Computed values

Q: What does HSE06 hybrid DFT give for orthorhombic Li<sub>3</sub>CrF<sub>6</sub> (Pna2<sub>1</sub>)?
A: The calculated minimum direct band gap is 6.05 eV.

Task: estimate the HSE06 hybrid DFT result for orthorhombic La<sub>2</sub>CuAsS<sub>5</sub> (Cmc2<sub>1</sub>).
Answer: calculated minimum direct band gap 1.65 eV and bandgap calculated with spin–orbit coupling (SOC) 1.15 eV

Task: estimate the HSE06 hybrid DFT result for Li4SeO5 (C2/c).
Answer: calculated minimum direct band gap 4.93 eV and bandgap calculated with spin–orbit coupling (SOC) 4.81 eV

Task: estimate the HSE06 hybrid DFT result for BiCu2AlSe4 (I-42m).
Answer: calculated minimum direct band gap 1.46 eV, bandgap calculated with spin–orbit coupling (SOC) 0.40 eV and calculated smallest same-k valence-to-conduction gap with SOC 1.07 eV

Task: estimate the HSEsol result for orthorhombic HgAs<sub>2</sub> (Pna2<sub>1</sub>).
Answer: calculated minimum direct band gap 0.92 eV, bandgap calculated with spin–orbit coupling (SOC) 0.91 eV, mass density 7.35 g cm⁻³ and energy relative to competing phases -7 meV/atom

Q: What does HSE06 hybrid DFT give for tetragonal Fr<sub>2</sub>AgCl<sub>4</sub> (P4/mmm)?
A: The calculated minimum direct band gap is 1.73 eV and the bandgap calculated with spin–orbit coupling (SOC) is 1.71 eV.

Task: estimate the HSE06 hybrid DFT result for tetragonal Tl<sub>9</sub>GdTe<sub>6</sub> (I4/m).
Answer: calculated minimum direct band gap 1.04 eV

Task: estimate the r2SCANh result for rhombohedral CaBi<sub>2</sub>Te<sub>4</sub> (R-3m).
Answer: calculated minimum direct band gap 1.65 eV, mass density 6.46 g cm⁻³ and energy relative to competing phases 22 meV/atom

Q: What does r2SCAN+rVV10 give for tetragonal Tl<sub>2</sub>In<sub>2</sub>SiSe<sub>6</sub> (I4/mcm)?
A: The calculated minimum direct band gap is 1.84 eV.

Q: What does HSE06 hybrid DFT give for rhombohedral K<sub>4</sub>BaF<sub>6</sub> (R-3c)?
A: The calculated minimum direct band gap is 7.46 eV and the bandgap calculated with spin–orbit coupling (SOC) is 7.42 eV.

Task: estimate the r2SCAN meta-GGA result for monoclinic NaGd(SO<sub>4</sub>)<sub>2</sub> (P2<sub>1</sub>/m).
Answer: calculated minimum direct band gap 4.39 eV

Task: estimate the HSE06 hybrid DFT result for orthorhombic Cu<sub>2</sub>CdSiTe<sub>2</sub>Se<sub>2</sub> (Fmm2).
Answer: calculated minimum direct band gap 1.18 eV